Calculated properties

Task: estimate the r2SCAN meta-GGA result for CoMnRuSn (F-43m, No. 216).
Answer: unscreened plasma energy of free electrons 3.75 eV, lowest plasmon 19.76 eV, sunlight absorbed by an opaque piece 48 %, daylight through a 10 nm film 21 % and mean interband ε2 from 800 to 2500 nm 18

Task: estimate the r2SCAN meta-GGA result for AsC2SnTa4 (P-6m2, No. 187).
Answer: reflectance (450 nm) 49 %, reflectance (550 nm) 51 %, reflectance (633 nm) 53 % and reflectance (650 nm) 55 %

Task: estimate the SevenNet-0 (machine-learned potential) result for Al2Ga6Y (P6/mmm, No. 191).
Answer: elastic constant C44 8.48 GPa, Poisson's ratio (Hill average) 0.438, longitudinal speed of sound in a polycrystal 3.571 km/s, transverse speed of sound in a polycrystal 1.187 km/s and elastic Debye temperature 151.9 K

Q: What does DFT (PBEsol) give for Mg2Sc2Cu (I4/mmm) (-1.5% uniaxial strain along [100])?
A: The volume is 20.1 Å³/atom.

Q: What does a learned potential give for amorphous Ge23Si16As7Se29.7S24.3?
A: The density is 3.378 g/cm³, the number density is 35.258 atoms/nm³ and the mean coordination is 2.834.

Q: What does r2SCAN meta-GGA give for Au11Cu4Zn9 (Cmmm, No. 65)?
A: The mean Bader charge (Cu) is 0.24 e, the mean Bader charge (Au) is -0.56 e and the mean Bader charge (Zn) is 0.58 e.

Task: estimate the r2SCAN meta-GGA result for paraelectric hexagonal MnO3Y (P6_3/mmc, No. 194).
Answer: formation energy -3.01 eV/atom

Q: What does r2SCAN+rVV10 give for C10H6CuN4NiS4 (P42/mmc)?
A: The quadrupole coupling size (Ni) is 64.6 MHz, the highest NQR line (Ni) is 32.6 MHz, the field gradient Vzz (N) is -4.74 ×10²¹ V/m², the field gradient's asymmetry (N) is 0.27, the quadrupole coupling size (N) is 2.34 MHz and the highest NQR line (N) is 1.92 MHz.